Computed values

| Crystal | Symmetry | Method | C_abs/V of a small sphere in water (400–700 nm) [μm²/μm³] | C_abs/V of a small sphere in water (700–1350 nm) [μm²/μm³] |
|---|---|---|---|---|
| Mg8Ga2Si | C2/m | r2SCAN meta-GGA | 7.9 | 3.2 |
| monoclinic GeIrTe4 | C2/m | r2SCAN+rVV10 | 14 | 4.3 |
| orthorhombic AlZnAuTi | Pmmm | r2SCAN meta-GGA | 18 | 5.8 |
| ScCuZnIn | F-43m | r2SCAN meta-GGA | 13 | 6.6 |
| YZn2Ga | Amm2 | r2SCAN meta-GGA | 11 | 4.4 |
| hexagonal Sn2Pt4LaCa | P-6m2 | r2SCAN meta-GGA | 24 | 6.5 |
| orthorhombic CrNbB | Pnma | r2SCAN meta-GGA | 10 | 4.1 |
| orthorhombic Ni2MgCa2 | Immm | r2SCAN meta-GGA | 19 | 6.6 |
| AuZn15 | P-6m2 | r2SCAN meta-GGA | 5.0 | 2.7 |
| hexagonal InAuSc4C2 | P-6m2 | r2SCAN meta-GGA | 17 | 7.4 |
| cubic Al2Ni6Nb3 | Im-3m | r2SCAN meta-GGA | 12 | 4.2 |
| monoclinic Hf2SbSe6 | C2/m | r2SCAN+rVV10 | 9.1 | 2.7 |
| CoRuAlGe | F-43m | r2SCAN meta-GGA | 15 | 5.6 |
| rhombohedral Au4Ir3RhLa8 | R-3m | r2SCAN meta-GGA | 18 | 5.3 |
| Ca2NiRuSi2 | P-4m2 | r2SCAN meta-GGA | 23 | 5.8 |
| orthorhombic GaNi3Sc3 | Cmcm | r2SCAN meta-GGA | 17 | 5.9 |
| TaPdPt6 | P4/mmm | r2SCAN meta-GGA | 8.9 | 3.6 |
| monoclinic Zn3AuMg | P21/m | r2SCAN meta-GGA | 11 | 2.5 |
| tetragonal GaPt2BaSi | P4/nmm | r2SCAN meta-GGA | 28 | 6.0 |
| monoclinic Ag4Pd2La3 | C2/m | r2SCAN meta-GGA | 23 | 6.3 |
| tetragonal Zn2Cu2La | I4/mmm | r2SCAN meta-GGA | 25 | 3.1 |
| tetragonal AlNi3Ca2Si4 | P-4m2 | r2SCAN meta-GGA | 21 | 7.3 |
| monoclinic In5Zn2Y4 | P2/m | r2SCAN meta-GGA | 16 | 6.6 |
| orthorhombic Pd8ScSb2 | Immm | r2SCAN meta-GGA | 16 | 5.0 |